First-principles data

## La2CuZn3 (Pmm2, No. 25)
r2SCAN results
free-carrier plasma frequency: 3.76 eV
√⟨v_F²⟩: 3.96 ×10⁵ m/s
ρλ: 15.2 ×10⁻¹⁶ Ω m²
lowest plasma frequency ω_p: 3.51 eV
max. plasma freq.: 3.95 eV
product of resistivity and electron mean free path along the most favourable axis: 13.7 ×10⁻¹⁶ Ω m²

## Hg3BeSe4 (I-42m, No. 121), hole-type charge carriers
r²SCAN + SOC results
remark: The undoped crystal's own electrons and holes change the coefficient by 10 μV/K or more up to 10¹⁹ per cm³ at 600 K and up to 10¹⁹ at 900 K, and the second set's often at heavier doping and lower temperature too. Those values, of which some even have their sign reversed, hang on the gap, and on giving electrons and holes the same relaxation time. r2SCAN usually makes a gap too narrow. HSE06 gives these bands a gap of 0.71 eV
maximum power factor divided by relaxation time at 300 K with a Seebeck coefficient magnitude of at least 100 μV/K: 6.6 ×10¹⁰ W/(m K² s)

## Y2O2Te (Fddd)
r2SCAN results
hull distance: 71 meV atom⁻¹
E_coh per atom: 6.42 eV/atom
density: 5.93 g/cm^3
SOC-corrected formation energy: -3.181 eV/atom

## La2Ti2O5S2 (I4/mmm, No. 139), vacancy on the O sublattice, site 8g at 0 0.5 0.09
r²SCAN with HSE06 band edges results
remark: further charges may be stable; By its imaginary polar vibration the perfect crystal would distort at 0 K, and these numbers are for the undistorted form
free-to-bound emission linewidth at 300 K (hole capture in charge state +1): 0.54 eV

## Ga4Al3 (C2/m, No. 12)
r2SCAN results
imaginary part of the interband dielectric function at 0.5 eV: 204
imaginary part of the interband dielectric function at 0.75 eV: 165
imaginary part of the interband dielectric function at 1 eV: 111
imaginary part of the interband dielectric function at 1.25 eV: 70
imaginary part of the interband dielectric function at 1.5 eV: 47
imaginary part of the interband dielectric function at 2 eV: 23

## MgCd2HgSe4 (I-42m), +1.2% biaxial strain in the (001) plane
HSE06 results
calculated minimum direct band gap: 1.480 eV
strain energy per atom: 1.140 meV atom⁻¹
avg. in-plane stress (+ = tension): 0.532 GPa

## LiNpSbS4 (Imma)
r²SCAN+rVV10 results
hull distance: 44 meV atom⁻¹
E_coh per atom: 4.29 eV/atom
density: 4.72 g/cm^3
SOC-corrected formation energy: -1.194 eV/atom

## kolbeckite (ScPO4·2H2O)
r2SCAN results
remark: without LO-TO splitting
highest optical phonon frequency at Γ: 3552 cm^-1

## Cs2TlCuVTe4 (Pna2_1, No. 33)
r2SCAN results
calculated bandgap energy: 0.3 eV

## monoclinic HfSe3(001)/rhombohedral Bi2Te3(0001) heterostructure
r²SCAN+rVV10 with HSE06 band edges results
valence band lineup (HfSe3 measured from Bi2Te3): -0.419 eV
conduction band lineup (HfSe3 measured from Bi2Te3): 0.146 eV

## GePtS3Se (C2/m)
r2SCAN results
conduction-band effective mass: 0.38 mₑ

## AgTi4Se8 (F-43m)
r2SCAN results
ΔH_f: -1.1 eV/atom

## Nd3NS3 (Pnma, No. 62)
r2SCAN results
energy separation ΔE to the next valence band: 0.00 eV

## Sc2ZrGaO (P4/mmm, No. 123)
r2SCAN results
EFG V_zz (Sc): 4.05 ×10²¹ V/m²
η of the EFG at Sc: 0.92
magnitude of C_Q(Sc): 21.5 MHz
position of the highest-frequency peak in the scandium NQR spectrum: 4.20 MHz
EFG V_zz (Zr): -2.34 ×10²¹ V/m²
η of the EFG at Zr: 0.00

## Ag3VF8 (C222, No. 21)
r2SCAN results
hull distance: 83 meV atom⁻¹
E_coh per atom: 3.70 eV/atom
density: 4.11 g/cm^3

## MgZnTe2 (R3m)
r²SCAN+rVV10 results
11 component of the elastic stiffness tensor in Voigt notation: 71.4 GPa
12 component of the elastic stiffness tensor in Voigt notation: 31.3 GPa
13 component of the elastic stiffness tensor in Voigt notation: 28.0 GPa
33 component of the elastic stiffness tensor in Voigt notation: 80.2 GPa
44 component of the elastic stiffness tensor in Voigt notation: 14.3 GPa
14 component of the elastic stiffness tensor in Voigt notation: -5.7 GPa

## Ba2CrSnO6 (I4/mmm, No. 139)
r²SCAN+U results
conduction-band effective mass: 3.40 mₑ

## Sc3NiGe2 (Pnma)
r2SCAN results
average Bader volume per Sc atom: 12.2 Å3
average Bader volume per Ni atom: 18.4 Å3
average Bader volume per Ge atom: 28.2 Å3

## RaSr2Se3 (P-3m1, No. 164), +2% biaxial strain in the (11-20) plane
PBEsol results
calculated bandgap energy: 2.0 eV

## Sr2CeSnO6 (P2_1/c, No. 14), 119Sn Mössbauer spectrum
r2SCAN results
chemical isomer shift of tin relative to SnO2 or CaSnO3: 0.16 mm/s
ΔE_Q(Sn): -0.11 mm/s
EFG V_zz (Sn): 1.19 ×10²¹ V/m²
η of the EFG at Sn: 0.70

## TmNiAl2 (Cmcm, No. 63)
r2SCAN results
shortest Ni–Al bond length: 2.44 Å
shortest Tm–Ni bond length: 2.76 Å

## CoRhAs (P4/nmm, No. 129)
r2SCAN results
free-carrier plasma frequency: 2.18 eV
√⟨v_F²⟩: 2.07 ×10⁵ m/s
ρλ: 23.9 ×10⁻¹⁶ Ω m²
lowest plasma frequency ω_p: 1.82 eV
max. plasma freq.: 2.76 eV
product of resistivity and electron mean free path along the most favourable axis: 16.2 ×10⁻¹⁶ Ω m²

## X1-La2SiO5(010) on top of bcc Mo(100)
r²SCAN+rVV10 results
remark: this method missed its lab check
film's static dielectric constant along the surface normal: 14.7

## Ca2RuPt3Si4 (P-4m2, No. 115)
r2SCAN results
G: 61.4 GPa
Young's modulus of elasticity: 161 GPa
lateral contraction ratio ν: 0.31
density: 8.54 g/cm^3
incompressibility K: 145 GPa
A^U: 0.08